Computed values

Task: estimate the r²SCAN+rVV10 result for trigonal Bi2 La3 S1 (P-3m1).
Answer: width of hyperbolic range 0.10 eV and mean interband ε2 from 800 to 2500 nm 9.9

Task: estimate the r²SCAN result for Y3CBiN (P-3m1).
Answer: field gradient Vzz (N) 0.04 ×10²¹ V/m²

Q: What does HSE06 give for F interstitial migration in rutile GeO2 (q=+1) (remark: this method missed its lab check)?
A: The migration barrier (along [1 -1 0]) is 1.92 eV.

Task: estimate the r²SCAN result for hexagonal Cr1 Ge3 La1 (P63/mmc).
Answer: rms displacement along one axis at 298 K (La) 0.084 Å, rms displacement along one axis at 298 K (Cr) 0.080 Å and rms displacement along one axis at 298 K (Ge) 0.082 Å